crystal  method  remark  result
Fm-3m Ag(111) on I41/amd TbPO4(110)  r2SCAN+rVV10  this method failed a lab check: work of separation  work of separation per unit area 0.611 J m⁻²
P21/m Y2S3(10-1) on Pnma SrCaSi(001)  r2SCAN+rVV10  -  work of separation per unit area 0.97 J m⁻²; shortest nearest-neighbour distance across the interface 2.31 Å; interface dipole Δ 1.79 eV